* CrV3Se6 (P-1, no. 2): r2SCAN meta-GGA mean phonon frequency 163 cm-1, Debye temperature of the mean phonon frequency 312 K, widest phonon gap 0 cm-1, zero point energy 30.3 meV/atom, isochoric specific heat at 298 K 0.347 J/(g K)
* NaIO2F2 (Cmcm): r2SCAN meta-GGA mean phonon frequency (Na) 184 cm-1, mean phonon frequency (I) 198 cm-1, mean phonon frequency (O) 425 cm-1, mean phonon frequency (F) 246 cm-1
* Cu2MgSnTe4 (I-4, no. 82): r2SCAN+rVV10 mean phonon frequency 130 cm-1, Debye temperature of the mean phonon frequency 250 K, widest phonon gap 58 cm-1, zero point energy 24.2 meV/atom, isochoric specific heat at 298 K 0.245 J/(g K)
* Fr2TcCl6 (Fm-3m, no. 225): r2SCAN+rVV10 mean phonon frequency (Fr) 46 cm-1, mean phonon frequency (Tc) 191 cm-1, mean phonon frequency (Cl) 174 cm-1
* SrMnTeO6 (P312): r2SCAN+U mean phonon frequency (Sr) 129 cm-1, mean phonon frequency (Mn) 351 cm-1, mean phonon frequency (Te) 253 cm-1, mean phonon frequency (O) 469 cm-1
* MnAlSi (I4mm, no. 107): r2SCAN meta-GGA mean phonon frequency (Mn) 288 cm-1, mean phonon frequency (Al) 337 cm-1, mean phonon frequency (Si) 337 cm-1
* Dy2OS2 (Pnma): r2SCAN meta-GGA mean phonon frequency (Dy) 120 cm-1, mean phonon frequency (O) 433 cm-1, mean phonon frequency (S) 233 cm-1
* Sr2GeSe2S2 (Ama2): r2SCAN+rVV10 mean phonon frequency (Sr) 105 cm-1, mean phonon frequency (Ge) 211 cm-1, mean phonon frequency (Se) 130 cm-1, mean phonon frequency (S) 238 cm-1
* Li2Mn(SO4)2 (P21/c): r2SCAN+U mean phonon frequency (Li) 373 cm-1, mean phonon frequency (Mn) 181 cm-1, mean phonon frequency (S) 692 cm-1, mean phonon frequency (O) 510 cm-1
* Li4NCl (R-3m, no. 166): r2SCAN meta-GGA mean phonon frequency (Li) 381 cm-1, mean phonon frequency (N) 406 cm-1, mean phonon frequency (Cl) 146 cm-1
* CoMnCrO4 (P4122): r2SCAN+U mean phonon frequency 379 cm-1, Debye temperature of the mean phonon frequency 727 K, widest phonon gap 0 cm-1, zero point energy 70.5 meV/atom, isochoric specific heat at 298 K 0.568 J/(g K)
* BaWTeO5F2 (P21/c, no. 14): r2SCAN meta-GGA mean phonon frequency (Ba) 84 cm-1, mean phonon frequency (W) 193 cm-1, mean phonon frequency (Te) 187 cm-1, mean phonon frequency (O) 451 cm-1, mean phonon frequency (F) 270 cm-1